Calculated properties

formula & symmetry & system & method & remark & result & lab value \\
\hline
monoclinic Ca$_{2}$AlRhO$_{6}$ & P2$_{1}$/c & - & r²SCAN & - & elastic constant (C44) 113 GPa; elastic constant (C55) 96.8 GPa; elastic constant (C66) 87.6 GPa; elastic constant (C15) -4.4 GPa; elastic constant (C25) -5.1 GPa; elastic constant (C35) 7.9 GPa & - \\
Mg(0001) (P6$_{3}$/mmc) grown on Ta$_{2}$C(0001) (P$\bar{3}$m1) & - & - & r²SCAN+rVV10 & - & work of separation 3.36 J/m²; shortest distance across 3.02 Å; contact potential -1.17 eV & - \\
tetragonal ZrAl$_{2}$Ga & I4/mmm & - & HSEsol & - & lowest optical phonon at the zone centre (negative if imaginary) 81.77 cm⁻¹ & - \\
wurtzite InAs & P63mc & -4.5% biaxial strain in the (0001) plane & r²SCAN & - & strain normal to the (0001) plane 2.558 % & - \\
tetragonal Pt$_{2}$Si & I4/mmm & - & BEEF-vdW, with its ensemble's spread & - & energy of formation -0.7 eV per atom & formation enthalpy -0.737 eV/atom (298 K) \\
KCu(CO3)F & Pmc21 & - & r²SCAN+U & - & field gradient Vzz (K) -1.95 ×10²¹ V/m²; field gradient's asymmetry (K) 0.66; quadrupole coupling size (K) 2.85 MHz; highest NQR line (K) 1.52 MHz; field gradient Vzz (Cu) -16.4 ×10²¹ V/m²; field gradient's asymmetry (Cu) 0.33 & - \\
orthorhombic Sr$_{2}$ZrO$_{4}$ & Pbam & (010) surface plane, SrO-terminated, with O beneath, from the bulk band edges & HSE06 & - & surface ionization energy 5.1 eV & - \\
2H-Au & - & - & HSEsol & - & density of states within about 0.4 eV of the Fermi level 0.283 states/eV per atom & - \\
rhombohedral As$_{2}$Se$_{3}$ & R$\bar{3}$m & +1.2% (0001) biaxial strain & HSE06+D3 & - & computed band gap 0.7 eV & unstrained As2Se3 (amorphous): optical gap 1.8 eV (300 K, optical absorption) \\
tetragonal NaMgSb & P4/nmm & - & r²SCAN+rVV10 & - & energy of formation -0.6 eV per atom & - \\
orthorhombic Ca$_{6}$GaAl$_{2}$ & Immm & - & r²SCAN & - & shear modulus 17.0 GPa; Young's modulus 42.4 GPa; Poisson ratio 0.25; density 2.15 g/cm³; hydrostatic bulk modulus 27.5 GPa; universal anisotropy index 0.28 & - \\
triclinic CaLaFeSbO$_{6}$ & P1 & - & r²SCAN+U & - & hole mass (at 8° from [1−11]) 8.1 m_e; hole mass (at 7° from [1−1−1]) 8.8 m_e & - \\
tetragonal Sc$_{2}$RuC$_{2}$ & P4/mbm & - & r²SCAN & - & electrons per atom (filled shells, Sc 3d) 1.9; band centre from the Fermi level (filled shells, Sc 3d) -3.28 eV; electrons per atom (filled shells, Ru 4d) 7.2; band centre from the Fermi level (filled shells, Ru 4d) -2.95 eV; electrons per atom (filled shells, C 2p) 3.3; band centre from the Fermi level (filled shells, C 2p) -4.57 eV & - \\
orthorhombic CuIn$_{3}$Si$_{2}$ & Cmcm & - & r²SCAN & - & density 5.91 g/cm³; energy above competing phases 60 meV/atom; cohesive energy 3.38 eV/atom; states at Fermi level 0.26 per eV per atom & - \\
rhombohedral NiCoO$_{2}$ & R$\bar{3}$m & - & AM05 & - & volume 9 Å³ per atom & - \\
tetragonal PtAu$_{4}$Cu$_{5}$ & P4/mmm & (110) surface plane, 7.9 Å thick & r²SCAN & - & surface energy 1.5 J/m² & - \\
monoclinic Se$_{6}$S & C2 & $\mathrm{H_{i}}$ center & the study of a defect (r²SCAN+rVV10, against HSE06's band edges) & - & defect's formation energy in mid-gap, under the growth that favours it 1.32 eV & - \\
breyite (CaSiO3) & P-1 & - & HSE06 & - & computed band gap 6.6 eV & - \\
Cu4SiP8 & I41/a & - & HSE06+SOC & - & undoped Seebeck coefficient with scattering by density of states (900 K) -388 μV/K & - \\
cubic CsGaCl$_{3}$ & Fm$\bar{3}$m & - & PBEsol & - & lowest optical phonon at the zone centre (negative if imaginary) 46.89 cm⁻¹ & - \\
orthorhombic LaYCoCu & Amm2 & - & r²SCAN & - & elastic constant (C11) 86.2 GPa; elastic constant (C12) 41.3 GPa; elastic constant (C13) 46.4 GPa; elastic constant (C22) 73.5 GPa; elastic constant (C23) 38.6 GPa; elastic constant (C33) 75.7 GPa & - \\
tetragonal HgI & I4/mmm & ε$_{biax}$ = -3% in the (001) plane, all other strains zero & r²SCAN+D3(BJ) & - & energy relative to the unstrained cell 7.170 meV/atom; mean in-plane stress, positive in tension -1.156 GPa & - \\
α-CdCrO$_{4}$ & - & - & r²SCAN+rVV10 & - & net moment 0.0 μB per atom & - \\
orthorhombic K$_{2}$Al(SO$_{4}$)F$_{3}$ & Pbcn & - & r²SCAN & - & elastic constant (C44) 17.1 GPa; elastic constant (C55) 18.6 GPa; elastic constant (C66) 18.8 GPa & - \\
NbCuZnGa & Pmmm & - & r²SCAN & - & electrons per atom (filled shells, Nb 4d) 4.8; band centre from the Fermi level (filled shells, Nb 4d) -2.06 eV; electrons per atom (filled shells, Cu 3d) 9.7; band centre from the Fermi level (filled shells, Cu 3d) -2.93 eV; electrons per atom (filled shells, Zn 3d) 9.9; band centre from the Fermi level (filled shells, Zn 3d) -7.28 eV & - \\
hexagonal Ca$_{2}$PdAl$_{3}$ & P6$_{3}$/mmc & (10$\bar{1}$1) surface plane, terminated by half a plane of Pd, with Al beneath & r²SCAN & - & surface energy 1.1 J/m² & - \\
tetragonal CoPtSbO$_{6}$ & P4$_{2}$nm & - & r²SCAN+U & - & sizes of spin moments (with spin-orbit coupling, Co) 3.01 μB & - \\
rhombohedral Mg$_{2}$ScSbO$_{6}$ & R3 & - & HSE06 & - & computed band gap 5.7 eV & - \\
Zn$_{0.53}$In$_{0.47}$O$_{1.23}$ glass & - & - & r²SCAN+rVV10 & a learned potential made the glass; this method failed its lab check; its conductivities tend to be low & Allen-Feldman thermal conductivity (600 K) 0.870 W/(m K) & - \\
hexagonal Fe$_{6}$Ge$_{2}$P & P$\bar{6}$2m & - & r²SCAN & - & log moment slope with log volume 0.99; hydrostatic bulk modulus 162 GPa & - \\
monoclinic Ag$_{23}$InBAs$_{7}$S$_{32}$ & Cm & - & r²SCANh & - & energy of formation -0.2 eV per atom & - \\
monoclinic Ag$_{2}$MgGeSe$_{2}$Te$_{2}$ & C2 & - & HSE06 & - & computed band gap 1.0 eV & - \\